Computed values

At the DFT (r2SCAN) level, KOs2O6 (Fd-3m) shows a max. atomic-sphere spin moment m_s of 0.66 μ_B.
According to DFT (r2SCAN), Cu2AgAu8 (Cmmm, #65) has an avg. Im ε_inter for λ from 800 to 2500 nm of 40.
According to hybrid DFT (HSE06), Pd9Ni2Se (P4/mmm, #123) (fixed Pd9Ni2Te cell) has a maximum local spin moment of 1.454 μ_B.
According to r2SCAN+rVV10 with HSE06 band edges, the Cu_In defect in indium(III) phosphide (remark: further charges may be stable) has a (0/-) acceptor level above the valence band of 0.16 eV, a (0/-) acceptor level below the conduction band of 1.26 eV, a (-/2-) double acceptor level above the valence band of 0.84 eV and a (-/2-) double acceptor level below the conduction band of 0.58 eV. In experiments on InP (F-43m), the defect level above the valence band is 0.06 eV (for Cu, acceptor).